| formula | symmetry | theory | remark | result |
|---|---|---|---|---|
| Ni₃Sn | I4/mmm | DFT (r2SCAN) | - | cell volume V 100.5 Å³; number of formula units Z 2 |
| Li₇Ag₂As₃ | P6₃cm | r²SCAN+rVV10 | - | cell volume V 392.6 Å³; number of atoms in the cell 24 |
| In₂AlPAs₂ | Pm | DFT (PBEsol) | - | cell volume V 305.0 Å³; number of formula units Z 2 |
| SiGe | Imm2 | Tersoff (force field) | - | cell volume V (16 atoms) 340.4 Å³ |
| Hf₃Zr₃VBi₂ | P-62m | PET-OMat-S (machine-learned potential) | - | cell volume V 204.0 Å³; number of formula units Z 1; volume per atom 22.66 Å³ |
| TiCuAl₄ | Amm2 | r²SCAN+rVV10 | - | cell volume V 176.9 Å³; number of atoms in the cell 12; volume per atom 14.74 Å³ |
| K₂CaH₃F | Immm | hybrid DFT (HSE06) | - | cell volume V 274.5 Å³; number of atoms in the cell 14 |
| Au2UTe6 | P21/m | r²SCAN+rVV10 | - | cell volume V (Z = 4) 1043 Å³ |
| Y2AlN3 | P-3m1 | DFT (PBE) | - | cell volume V (Z = 1) 76.44 Å³; volume per atom 12.74 Å³ |
| TaNb3C4 | Pmmm | DFT (r2SCAN) | - | cell volume V 89.82 Å³; number of formula units Z 1 |
| fluorite-type CoSi₂ | Fm-3m | DFT (r2SCAN) | - | cell volume V 150.1 Å³; number of atoms in the cell 12; volume per atom 12.51 Å³ |
| Sn₂Bi₂STe₄ | P-3m1 | DFT (LDA) | - | cell volume V 271.8 Å³; number of formula units Z 1 |
| Ge₂SeSO₆ | Pm | SCAN | - | cell volume V (10 atoms) 159.1 Å³ |
| Pb₃Ge₅ | Pmm2 | DFT (r2SCAN) | - | cell volume V (Z = 1) 235.1 Å³ |
| Sc₄Mg₃Ag₃ | P4mm | DFT (r2SCAN) | - | cell volume V (Z = 2) 420.2 Å³ |
| NaLuS₂ | R-3m | SCAN | - | cell volume V (hexagonal axes) 255.2 Å³; number of atoms in the cell 12; volume per atom 21.27 Å³ |
| AlSc₂Ga₂N₅ | R-3m | PET-OMAD-S (machine-learned potential) | - | cell volume V (hexagonal axes) 296.7 Å³; number of formula units Z 3 |
| Pb₃Se₄ | Pbam | DFT (PBEsol) | doubtful: it relaxed to a cell whose proportions differ from the given one's by over 8% | cell volume V 391.9 Å³; number of formula units Z 2; volume per atom 27.99 Å³ |
| diamond-cubic Ge | - | DFT (LDA) | - | cell volume V (8 atoms) 181.0 Å³; volume per atom 22.62 Å³ |
| Zr2TeSe3 | C2/m | r²SCAN+rVV10 | - | cell volume V 653.0 Å³; number of formula units Z 4 |
| SrCa2Al | P4mm | DFT (LDA) | - | cell volume V (Z = 1) 133.4 Å³; volume per atom 33.35 Å³ |
| Hf₂N₂Se | P6₃/mmc | SevenNet-l3i5 (machine-learned potential) | - | cell volume V 150.5 Å³; number of atoms in the cell 10; volume per atom 15.05 Å³ |
| Sr3MoO6 | C2/m | DFT (PBEsol) | - | cell volume V (20 atoms) 292.7 Å³; volume per atom 14.63 Å³ |
| NbWAsP₃ | Cm | PET-OMAD-S (machine-learned potential) | - | cell volume V 186.7 Å³; number of atoms in the cell 12 |